DFT results

vdW-DF predicts that Zn2SnSiO6 (R3) has a conventional cell volume (hexagonal axes) of 328.4 Å³, a number of atoms in the cell of 30 and a volume per atom of 10.95 Å³.
PBE predicts that FeCoPdNi (P4mm) has a conventional cell volume (4 atoms) of 49.84 Å³.
r2SCAN gives CsPt3Bi (Cmcm) a unit cell volume (20 atoms) of 571.2 Å³ and a volume per atom of 28.56 Å³.
r2SCAN gives Pt$_{2}$Ni (Immm) a cell volume of 83.82 Å³ and a number of formula units Z of 2.
r2SCAN+rVV10 predicts that BiPdCs$_{3}$ (Cmcm) has a cell volume V (Z = 4) of 905.6 Å³.
MACE-MPA-0 (machine-learned potential) predicts that Fe$_{3}$GaN$_{4}$ (P$\bar{4}$3m) has a cell volume V of 83.30 Å³, a number of atoms in the cell of 8 and a volume per atom of 10.41 Å³.
r2SCAN gives Cr$_{2}$C (I4/mcm) a conventional cell volume (12 atoms) of 106.5 Å³.
HSE06 gives In$_{3}$Au$_{2}$Mg$_{3}$Ge (Cm) a conventional cell volume of 395.1 Å³, a number of atoms in the cell of 18 and a volume per atom of 21.95 Å³.
PBE gives MoTiN (I4$_{1}$md) a cell volume V (Z = 4) of 145.9 Å³ and a volume per atom of 12.16 Å³.
TPSS predicts that SrCaScAgTe4 (P2/m) has a cell volume (8 atoms) of 245.7 Å³.
PBEsol gives CaBa$_{3}$Si$_{2}$O$_{9}$ (P$\bar{3}$m1) a unit-cell volume (15 atoms) of 188.3 Å³ and a volume per atom of 12.55 Å³.
PBEsol predicts that LuScB2O6 (R-3) has a unit cell volume (hexagonal axes) of 316.3 Å³ and a number of formula units Z of 3.
r2SCAN predicts that B20 CoSi (P2$_{1}$3) has a volume of the unit cell (Z = 4) of 84.24 Å³ and a volume per atom of 10.53 Å³.
PET-OMat-S (machine-learned potential) gives LiMgP (P$\bar{6}$2m) a unit cell volume (Z = 3) of 142.9 Å³.
PET-OMat-S (machine-learned potential) predicts that GeSn$_{5}$N$_{8}$ (Pm) has a unit cell volume of 226.0 Å³ and a number of formula units Z of 1.
r2SCAN predicts that Zn$_{2}$TiHf$_{3}$ (P4/mmm) has a volume of the conventional unit cell (6 atoms) of 111.4 Å³.